crystal	symmetry	case	method	remark	result	measured
Ba3Pd2PaO9	P-3m1	-	DFT-r2SCAN	-	distance to the convex hull 46 meV/atom; energy of cohesion 5.47 eV/atom; density of states at the Fermi level 0.15 per eV per atom; unrenormalized Sommerfeld coefficient γ_0 5.2 mJ/(mol K²); mass per unit volume 7.62 g cm⁻³; formation energy E_f calculated with spin–orbit coupling (SOC) -2.401 eV/atom	-
double perovskite Ca₂LuNbO₆	-	-	DFT-r2SCAN	-	phonon entropy S_ph(50 K) 12 J/(mol K); phonon entropy S_ph(100 K) 52 J/(mol K); phonon entropy S_ph(200 K) 138 J/(mol K); phonon entropy S_ph(298 K) 211 J/(mol K); phonon entropy S_ph(600 K) 365 J/(mol K); phonon entropy S_ph(1000 K) 488 J/(mol K)	-
rhombohedral Co15 Fe2 Y2	#166	-	DFT-r2SCAN	-	distance to the convex hull 18 meV/atom; energy of cohesion 4.75 eV/atom; density of states at the Fermi level 0.66 per eV per atom; unrenormalized Sommerfeld coefficient γ_0 29.4 mJ/(mol K²); mass per unit volume 8.08 g cm⁻³	-
Ti3W	Pm-3n	-	PBEsol+DMFT	-	Sommerfeld coefficient γ 20.608 mJ/(mol K²)	-
orthorhombic Co1 Ge4 Pd1 Y2	#38	-	DFT-r2SCAN	-	distance to the convex hull 30 meV/atom; energy of cohesion 4.76 eV/atom; density of states at the Fermi level 0.38 per eV per atom; unrenormalized Sommerfeld coefficient γ_0 7.12 mJ/(mol K²); mass per unit volume 7.12 g cm⁻³	-
MnGaSi	I4/mmm	-2% biaxial strain in the (001) plane	PBEsol+DMFT	-	Sommerfeld coefficient γ 6.060 mJ/(mol K²)	-
glassy Ge₄₇Te₂₅Se₂₈ (at.%)	-	-	r2SCAN+rVV10	a learned potential made the glass	vibrational entropy S_vib at room temperature 5.15 k_B per atom; E_ZPE 23.6 meV/atom	-
orthorhombic As1 P4 Y5	#71	-	DFT-r2SCAN	-	distance to the convex hull 3 meV/atom; energy of cohesion 5.56 eV/atom; density of states at the Fermi level 0.07 per eV per atom; unrenormalized Sommerfeld coefficient γ_0 1.8 mJ/(mol K²); mass per unit volume 4.59 g cm⁻³	-
tetragonal Cr1 Mg1 N1 O1	#123	-	DFT-r2SCAN	-	distance to the convex hull 419 meV/atom; energy of cohesion 4.71 eV/atom; density of states at the Fermi level 0.21 per eV per atom; unrenormalized Sommerfeld coefficient γ_0 1.96 mJ/(mol K²); mass per unit volume 4.78 g cm⁻³	-
rhombohedral Te6 Ti5	#148	double counting: fixed, bands: r2scan, kelvin: 600	r2SCAN+DMFT at 600 K with a fixed double counting	-	magnetic-ion character at the poorer band edge in DMFT, set to 0 if gapless or if a wide band determines the gap 0.00 %; electronic heat capacity coefficient by DMFT 51 mJ/(mol K²)	-
Ac4AgO7	C2/m	-	DFT-r2SCAN	-	distance to the convex hull 7 meV/atom; energy of cohesion 6.14 eV/atom; density of states at the Fermi level 0.05 per eV per atom; unrenormalized Sommerfeld coefficient γ_0 1.4 mJ/(mol K²); mass per unit volume 9.01 g cm⁻³; formation energy E_f calculated with spin–orbit coupling (SOC) -3.067 eV/atom	-
Pt2Zn11	I-43m	-	DFT-r2SCAN	-	distance to the convex hull 0.0 meV/atom; energy of cohesion 2.42 eV/atom; density of states at the Fermi level 0.11 per eV per atom; unrenormalized Sommerfeld coefficient γ_0 3.4 mJ/(mol K²); mass per unit volume 10.01 g cm⁻³; formation energy E_f calculated with spin–orbit coupling (SOC) -0.297 eV/atom	-
orthorhombic Cl2 Cu1	#58	-	harmonic phonons (r2SCAN+rVV10, with PBEsol+U's Born charges)	-	lattice specific heat at 298 K in the harmonic approximation (r2SCAN) 69.6 J/(mol K)	Cl2 Cu1 (α): heat capacity = 71.9 J/(mol K) (298 K)
trigonal Ir1 La1 O6 Sr1	#163	-	DFT-r2SCAN	-	distance to the convex hull 125 meV/atom; energy of cohesion 5.35 eV/atom; density of states at the Fermi level 0.47 per eV per atom; unrenormalized Sommerfeld coefficient γ_0 9.90 mJ/(mol K²); mass per unit volume 6.11 g cm⁻³; formation energy E_f calculated with spin–orbit coupling (SOC) -2.044 eV/atom	-
tetragonal B2 Co5 Mg2 Ni1	#127	-	DFT-r2SCAN	-	distance to the convex hull 126 meV/atom; energy of cohesion 4.45 eV/atom; density of states at the Fermi level 0.55 per eV per atom; unrenormalized Sommerfeld coefficient γ_0 13.0 mJ/(mol K²); mass per unit volume 6.67 g cm⁻³	-
tetragonal Ga8 La1 Mn4	#139	-	DFT-r2SCAN	-	distance to the convex hull 63 meV/atom; energy of cohesion 3.34 eV/atom; density of states at the Fermi level 0.44 per eV per atom; unrenormalized Sommerfeld coefficient γ_0 13.4 mJ/(mol K²); mass per unit volume 7.06 g cm⁻³	-
Ba2SrSiO	P4/mmm	-	r2SCAN+rVV10	-	distance to the convex hull 78 meV/atom; energy of cohesion 4.23 eV/atom; density of states at the Fermi level 0.018 per eV per atom; unrenormalized Sommerfeld coefficient γ_0 0.20 mJ/(mol K²); mass per unit volume 4.69 g cm⁻³	-
BaCd4Ge3	P4/mmm	temperature: 850, phases: both	DFT-r2SCAN	-	enthalpy of fusion at 850 K from ab initio molecular dynamics 124.0 kJ/mol; DFT-MD volume difference at 850 K (melt minus crystal, relative to the crystal) 6.8 %; AIMD melt density at 850 K 6.05 g cm⁻³; mean atomic diffusivity D in the liquid phase (AIMD, 850 K) 1.2 10⁻⁵ cm²/s; electronic DOS at the Fermi energy in the molten state at 850 K (DFT-MD) 0.39 per eV and atom; AIMD crystal volume at 850 K 25.87 A^3/atom	-
Er4Ir7Ge6	Im-3m	-	DFT-r2SCAN	-	phonon entropy S_ph(50 K) 65 J/(mol K); phonon entropy S_ph(100 K) 214 J/(mol K); phonon entropy S_ph(200 K) 452 J/(mol K); phonon entropy S_ph(298 K) 609 J/(mol K); phonon entropy S_ph(600 K) 898 J/(mol K); phonon entropy S_ph(1000 K) 1112 J/(mol K)	-
orthorhombic Co3 Ir3 Nb2	#38	-	PBEsol+DMFT	-	Sommerfeld coefficient γ 19.536 mJ/(mol K²)	-
NbW2Mo3Co7	R3m	-2.4% biaxial strain in the (0001) plane	PBEsol+DMFT	-	Sommerfeld coefficient γ 58.98 mJ/(mol K²)	-
orthorhombic Co1 Cu1 Ti1	#63	-	DFT-r2SCAN	-	distance to the convex hull 64 meV/atom; energy of cohesion 4.64 eV/atom; density of states at the Fermi level 0.28 per eV per atom; unrenormalized Sommerfeld coefficient γ_0 1.95 mJ/(mol K²); mass per unit volume 7.51 g cm⁻³	-
cubic Ag1 Ca1 Mg1 Pd1	#216	-	DFT-r2SCAN	-	distance to the convex hull 101 meV/atom; energy of cohesion 3.10 eV/atom; density of states at the Fermi level 0.38 per eV per atom; unrenormalized Sommerfeld coefficient γ_0 3.56 mJ/(mol K²); mass per unit volume 5.76 g cm⁻³	-
glassy Ge₄₀Sb₁₄Te₄₆ (at.%)	-	-	r2SCAN+rVV10	a learned potential made the glass	vibrational entropy S_vib at room temperature 5.51 k_B per atom; E_ZPE 20.8 meV/atom	-
trigonal Co1 Ir1 O6 Pt1	#163	-	r2SCAN+U	-	Cv (T = 50 K) 24.3 J/(mol K); Cv (T = 100 K) 64.8 J/(mol K); Cv (T = 200 K) 127.8 J/(mol K); Cv (T = 298 K) 166.5 J/(mol K); Cv (T = 600 K) 206.1 J/(mol K); Cv (T = 1000 K) 217.8 J/(mol K)	-
glassy SiO₂–CaO (83 mol% SiO₂, 17 mol% CaO)	-	-	r2SCAN+rVV10	a learned potential made the glass	vibrational entropy S_vib at room temperature 1.83 k_B per atom; E_ZPE 98.7 meV/atom	-
monoclinic Ga2 Mg8 Pt1	#12	-	DFT-r2SCAN	-	distance to the convex hull 23 meV/atom; energy of cohesion 2.57 eV/atom; density of states at the Fermi level 0.27 per eV per atom; unrenormalized Sommerfeld coefficient γ_0 7.0 mJ/(mol K²); mass per unit volume 4.08 g cm⁻³; formation energy E_f calculated with spin–orbit coupling (SOC) -0.287 eV/atom	-
tetragonal Co4 Ta1 Zn3	#139	-	DFT-r2SCAN	-	distance to the convex hull 67 meV/atom; energy of cohesion 3.98 eV/atom; density of states at the Fermi level 0.37 per eV per atom; unrenormalized Sommerfeld coefficient γ_0 6.88 mJ/(mol K²); mass per unit volume 10.29 g cm⁻³; formation energy E_f calculated with spin–orbit coupling (SOC) -0.072 eV/atom	-
In4BiP3	Amm2	-	r2SCAN+rVV10, harmonic, at constant volume	-	lattice specific heat at 298 K in the harmonic approximation (r2SCAN) 185.6 J/(mol K)	-
La6CoGa3	P21/c	-	DFT-r2SCAN	-	distance to the convex hull 100 meV/atom; energy of cohesion 4.04 eV/atom; density of states at the Fermi level 0.97 per eV per atom; unrenormalized Sommerfeld coefficient γ_0 23.0 mJ/(mol K²); mass per unit volume 6.55 g cm⁻³	-
cubic Fe1 Ir1 Ru1 Ti1	#216	-	DFT-r2SCAN	-	distance to the convex hull 4 meV/atom; energy of cohesion 6.24 eV/atom; density of states at the Fermi level 0.22 per eV per atom; unrenormalized Sommerfeld coefficient γ_0 2.08 mJ/(mol K²); mass per unit volume 11.78 g cm⁻³; formation energy E_f calculated with spin–orbit coupling (SOC) -0.548 eV/atom	-
orthorhombic N1 Si1 Ta3	#63	-	DFT-r2SCAN	-	distance to the convex hull 84 meV/atom; energy of cohesion 7.51 eV/atom; density of states at the Fermi level 0.33 per eV per atom; unrenormalized Sommerfeld coefficient γ_0 3.90 mJ/(mol K²); mass per unit volume 14 g cm⁻³; formation energy E_f calculated with spin–orbit coupling (SOC) -0.842 eV/atom	-